Simulation summary

Compound	Space group	Case	Functional	Remark	Result
Ag6 O20 Te4 W3	#15	v_W defect, site 8f at 0.16 0.31 0.34	r2SCAN with HSE06 band edges	-	number of unpaired spins in charge state -2 2; number of unpaired spins in charge state -6 0.00
Mg2 S3 Zn1	#9	v_S defect, site 4a at 0.38 0.08 0.13	r2SCAN with HSE06 band edges	-	number of unpaired spins in charge state +2 0.00; number of unpaired spins in charge state 0 0.00; number of unpaired spins in charge state -1 1; number of unpaired spins in charge state -2 0.00
T2-MgAl2C2	P-3m1	Mg on Al's site	r2SCAN with HSE06 band edges	further charges may be stable	number of unpaired spins in charge state 0 1; number of unpaired spins in charge state -1 0.00
Be1 K4 P2	#166	Eu_K defect, site 6c at 0 0 0.21	r2SCAN+rVV10 with HSE06 band edges	further charges may be stable	number of unpaired spins in charge state +2 6; number of unpaired spins in charge state +1 7